Calculations on KLi3F4 (Pm-3m) with LDA yield a calculated band gap of 5.9 eV. Calculations on barium hexafluoroplumbate (R-3m) with HSE06 yield a calculated band gap of 5.3 eV. Calculations on D022 niobium trialuminide (under biaxial strain of +1.5% in the (001) plane) with PBE yield a calculated band gap of 0.0 eV. When unstrained NbAl3 (phase not stated) is measured, the band gap is 0 eV (metallic, no gap). With HSE06@PBE, we obtain for a 2D sheet of Ga2TeSe (180°-twisted bilayer with Te in the hollow position) a calculated band gap of 1.6 eV.